Computed values

Compound  Space group  System  measured  Theory  Remark  Result
Ba$_4$MnGa$_2$S$_6$F$_4$  Cmce, no. 64  -  -  r2SCAN  -  compression modulus 53 GPa
Ag-Ni-Cu-Al compound AgNiCuAl  Pmmm, no. 47  -  -  PET-OMat-S (machine-learned potential)  -  ΔE$_f$ -0.16 eV atom⁻¹
BiNiO$_3$ (bismuth nickel oxide)  P2$_1$/c, no. 14  -  -  r2SCAN  -  volume 11.2 A^3/atom
Zn$_2$MnSiO$_4$(OH)$_2$  P2$_1$/c, no. 14  -  -  r²SCAN+U  -  computed E$_{gap}$ 1.74 eV
Y$_2$Pd$_2$CdHgGe$_4$  C222, no. 21  -  -  AM05  -  volume 19.2 A^3/atom
Fr$_3$Sn$_2$Br$_9$ (francium tin bromide)  P-3m1, no. 164  -  -  r²SCAN+rVV10  -  ΔE$_f$ -1.39 eV atom⁻¹
CrFe11Si4  R-3m  -  -  r2SCAN  -  ⟨V$_{Bader}$⟩(Cr) 9.6 Å³; ⟨V$_{Bader}$⟩(Fe) 10.7 Å³; ⟨V$_{Bader}$⟩(Si) 12.5 Å³
Ba$_4$MgSi$_2$N$_6$  Fddd, no. 70  antisite silicon on the magnesium sublattice, at the allowed chemical potentials that minimize its formation energy  -  r²SCAN with HSE06 band edges  further charges may be stable  E$_f$(q = +1, E$_F$ = E$_{VBM}$) 1.11 eV; E$_f$(q = 0, E$_F$ = E$_{VBM}$) 2.82 eV
FrLi$_3$S$_2$ (francium lithium sulfide)  C2/m, no. 12  -  -  HSE06  -  computed smallest direct band-gap energy E$_g$,dir 3.76 eV; computed energy gap including spin-orbit interaction 3.72 eV; computed smallest direct gap including spin–orbit coupling (SOC) 3.72 eV
SrZr$_4$(AsO$_4$)$_6$  R-3, no. 148  (0001) surface plane, top layer Zr, then 3 O and 3 O, from the bulk band edges  -  r2SCAN  -  surface IP 7.98 eV
Zn$_3$GaRhO$_6$ (zinc gallium rhodium oxide)  R3m, no. 160  -  -  r2SCAN  -  bandgap pressure coefficient α$_P$ 16.8 meV/GPa; computed volume deformation potential of the band gap a$_V$ -3.09 eV; computed change in the smallest direct energy gap per unit volumetric strain -2.95 eV; bulk modulus 184 GPa
NaTiF$_4$ (sodium titanium fluoride)  Pbcn, no. 60  -  -  HSE06  -  maximum absolute site-projected moment within Ti spheres 0.70 μB
NaTaN$_2$ (sodium tantalum nitride)  I-42d, no. 122  -  -  PBE0-1/3  -  computed E$_{gap}$ 5.05 eV
Na$_3$Tl$_3$IrO$_8$ (sodium thallium iridium oxide)  R-3m, no. 166  -  -  r2SCAN  -  principal EFG component V$_{zz}$ at the Na site 0.62 ×10²¹ V/m²; asymmetry parameter η of the Na EFG tensor 0.50; magnitude of the Na quadrupole coupling constant 1.57 MHz; highest nuclear quadrupole resonance frequency of sodium 0.817 MHz; principal EFG component V$_{zz}$ at the Tl site 25.7 ×10²¹ V/m²
Sr2SnMg2Se5  I4mm  -  -  HSE06  doubtful: it includes the strain energy of another functional's geometry  ΔE$_f$ -1.44 eV atom⁻¹
La$_3$Au$_2$N (lanthanum gold nitride)  Cmcm, no. 63  -  -  r2SCAN  -  total DOS at the Fermi energy calculated with SOC 0.60 per eV per atom
ordered Mg$_{0.125}$Zn$_{0.875}$O  P3m1, no. 156  lithium-for-zinc substitution, Wyckoff site 1b, x = 1/3, y = 2/3, z = 0.5  -  r²SCAN with HSE06 band edges  further charges may be stable  (0/−) CTL above the VBM 0.54 eV; (0/−) CTL below the CBM 2.28 eV
V-Fe-Ni-Pt compound VFeNiPt  I-4m2, no. 119  -  -  r2SCAN  -  magnetization M 0.38 Bohr magnetons per atom
Mg$_5$Sn$_2$Si$_2$ (magnesium tin silicide)  Cmce, no. 64  -  -  r2SCAN  -  ρλ figure of merit along the worst transport axis 430 ×10⁻¹⁶ Ω m²
P2$_1$3 RuSi(100) with an I4$_1$/amd WB(001) overlayer  -  -  -  r²SCAN+rVV10  -  minimum interfacial distance 2.12 Å; interface dipole potential 0.03 eV
Na$_2$NpI$_6$ (sodium neptunium iodide)  R-3, no. 148  -  -  r²SCAN+rVV10  -  ΔE$_f$ -1.29 eV atom⁻¹
Ag$_3$Bi$_3$ZrS$_8$ (silver bismuth zirconium sulfide)  R-3m, no. 166  -  -  r2SCAN  -  ΔE$_f$ -0.60 eV atom⁻¹
Cr$_2$O$_3$ (chromium oxide)  R-3, no. 148  -  Cr2O3 (R-3c): density 5.21 g/cm³ (specific gravity)  r²SCAN+U  -  E above hull 71 meV atom⁻¹; density 4.91 g/cm^3
LiPbWF$_8$ (lithium lead tungsten fluoride)  I-4, no. 82  -  -  r²SCAN+U  -  hole effective mass m$_h$* in the (001) plane 8.5 m₀; hole effective mass along the c axis 1.3 m₀